Calculated properties

We ran rev-vdW-DF2 on ReTe2 (P-3m1) and found that its unit cell volume is 75.92 Å³ and its number of formula units Z is 1.

We ran r2SCAN-L on CaGeP2 (I-42d) and found that its unit cell volume (16 atoms) is 366.6 Å³.

When Li2V2Se3S (P3m1) is calculated with PET-OMAD-S (machine-learned potential), the unit-cell volume (8 atoms) is 125.6 Å³.

We ran PET-OMat-S (machine-learned potential) on TiCoCuAl (F-43m) and found that its unit cell volume is 207.4 Å³ and its number of formula units Z is 4.